Crystal & Symmetry & Case & measured & Functional & Remark & Result \\
\hline
SiGeO4 & Cm & - & - & DFT-LDA & doubtful: it includes the strain energy of another functional's geometry & formation energy -2.45 eV/atom \\
Au$_2$PdZn & P4/mmm & - & - & MACE-MPA-0 (machine-learned potential) & without LO-TO splitting & highest zone-center phonon frequency 160 cm-1 \\
V$_4$CrFe & P4/mmm & - & - & DFT (r2SCAN) & - & colour CIELAB (L*) 80; colour CIELAB (a*) -1; colour CIELAB (b*) 1; colour CIELAB (C*) 1 \\
Mg3CdBr8 & R-3m & - & - & hybrid DFT (HSE06) & - & theoretical least direct gap 4.50 eV; theoretical band gap with spin-orbit coupling 4.41 eV \\
PbNb2O6 & R3 & - & PbNb2O6 (phase not stated): density 6.6 g/cm³ (298 K) & DFT (r2SCAN) & - & density 6.57 g/cm³ \\
PdGeTeS2 & C2/m & - & - & r2SCAN+rVV10 & - & nearest neighbours (Ge–S) 2.21 Å; nearest neighbours (Pd–S) 2.38 Å; nearest neighbours (Pd–Te) 2.57 Å \\
Nb$_{24}$As$_{17}$S$_{10}$ & Cm & - & - & DFT (r2SCAN) & - & formation energy -0.94 eV/atom \\
InSiTe & R-3m & - & - & r2SCAN+SOC & The undoped crystal's own electrons and holes change the coefficient by 10 μV/K or more up to 10¹⁸ per cm³ at 600 K and up to 10¹⁹ at 900 K, and the second set's often at heavier doping and lower temperature too. Those values, of which some even have their sign reversed, hang on the gap, and on giving electrons and holes the same relaxation time. r2SCAN usually makes a gap too narrow. HSE06 gives these bands a gap of 0.78 eV & undoped conductivity over relaxation time (a, 300 K) 9.4e-05 ×10¹⁸ per Ω m s; undoped conductivity over relaxation time (a, 600 K) 0.036 ×10¹⁸ per Ω m s; undoped conductivity over relaxation time (a, 900 K) 0.36 ×10¹⁸ per Ω m s; undoped conductivity over relaxation time (c, 300 K) 8.4e-05 ×10¹⁸ per Ω m s; undoped conductivity over relaxation time (c, 600 K) 0.034 ×10¹⁸ per Ω m s; undoped conductivity over relaxation time (c, 900 K) 0.35 ×10¹⁸ per Ω m s \\
AuRhF6 & C2/m & - & - & r2SCAN+rVV10 & - & mean Bader charge (Au) 1.40 e; mean Bader charge (Rh) 1.90 e; mean Bader charge (F) -0.55 e \\
Ba$_2$Zn$_6$GaAl & C2/m & - & - & DFT (r2SCAN) & - & field gradient Vzz (Ba) -6.68 ×10²¹ V/m²; field gradient's asymmetry (Ba) 0.39; quadrupole coupling size (Ba) 38.1 MHz; highest NQR line (Ba) 19.6 MHz; field gradient Vzz (Ga) 3.79 ×10²¹ V/m²; field gradient's asymmetry (Ga) 0.57 \\
CsGaNpBr$_6$ & P312 & - & - & r2SCAN+rVV10 & - & formation energy -1.48 eV/atom \\
ZrHfSnSe6 & P3m1 & - & - & rev-vdW-DF2 & - & theoretical smallest direct gap 0.875 eV \\
glassy germanium tellurium oxide (Ge$_{0.1}$Te$_{0.9}$O$_2$) & - & - & - & r2SCAN+rVV10 & a learned potential made the glass & electronic dielectric constant 4.58; static dielectric constant 23.1 \\
Ba$_2$La$_2$MgTi$_3$O$_{12}$ & P1 & - & - & DFT (r2SCAN) & - & lattice thermal conductivity along a at 300 K by the Boltzmann equation in r2SCAN 1.56 W/(m K); lattice thermal conductivity along b at 300 K by the Boltzmann equation in r2SCAN 1.51 W/(m K); lattice thermal conductivity along c at 300 K by the Boltzmann equation in r2SCAN 1.86 W/(m K); free path beyond which half of the heat is carried at 300 K by the Boltzmann equation in r2SCAN 5.9 nm; mean lattice thermal conductivity with one isotope of each element at 300 K by the Boltzmann equation in r2SCAN 1.65 W/(m K); share of the heat-carrying phonons' scattering that is by four-phonon collisions at 300 K by the Boltzmann equation in r2SCAN 17.9 % \\
K$_2$Ga$_2$As$_3$ & P2$_1$/c & +1.5% [100] uniaxial strain & - & hybrid DFT (HSE06) & - & theoretical smallest direct gap 1.764 eV; hole mass (harmonic mean over directions) 0.388 m_e; energy relative to the unstrained cell 1.230 meV/atom; uniaxial stress, positive in tension 0.985 GPa \\
Y$_3$RuRh$_2$ & P4/mmm & - & - & DFT (r2SCAN) & - & interband ε2 (0.5 eV) 73; interband ε2 (0.75 eV) 46; interband ε2 (1 eV) 28; interband ε2 (1.25 eV) 17; interband ε2 (1.5 eV) 15; interband ε2 (2 eV) 10 \\